{"formula": "triclinic SnZrSc₂O₆", "sg": "P1", "xc": "r2SCAN", "formation energy per atom [eV/atom]": -3.2}